| Formula | Symmetry | Case | Method | Result | experiment |
|---|---|---|---|---|---|
| PbPt2GaAl3O11 | P63mc, no. 186 | temperature: 300 | Boltzmann equation in r2SCAN | κl,avg at T = 300 K (r²SCAN) 4.9 W/(m K); κ_lat along the lowest-conductivity axis (T = 300 K, BTE, r²SCAN) 4.51 W/(m K); r2SCAN Boltzmann-transport lattice thermal conductivity anisotropy (highest/lowest direction) at 300 K 1.13; mean fractional phonon linewidth ⟨Γ/ω⟩ at T = 300 K from r²SCAN 1.2 %; fractional contribution of intermode tunnelling to κph at T = 300 K from the phonon Boltzmann equation in r2SCAN 8.89 % | - |
| InB3O6 | Pca21 | temperature: 300 | Boltzmann equation in r2SCAN | κl,avg at T = 300 K (r²SCAN) 5.38 W/(m K); mean relative phonon linewidth at 300 K (BTE, r2SCAN) 1.18 %; fractional contribution of intermode tunnelling to κph at T = 300 K from the phonon Boltzmann equation in r2SCAN 10.21 % | - |
| rhombohedral aluminium trifluoride | - | temperature: 300 | Boltzmann equation in r2SCAN | κl,avg at T = 300 K (r²SCAN) 20.7 W/(m K); κ_lat along the lowest-conductivity axis (T = 300 K, BTE, r²SCAN) 18.22 W/(m K); r2SCAN Boltzmann-transport lattice thermal conductivity anisotropy (highest/lowest direction) at 300 K 1.40; mean relative phonon linewidth at 300 K (BTE, r2SCAN) 1.04 %; fractional contribution of intermode tunnelling to κph at T = 300 K from the phonon Boltzmann equation in r2SCAN 2.57 % | AlF3 (phase not stated): thermal conductivity = 0.31 W/(m K) (cross-plane, 0.194-0.544 um film on sapphire) |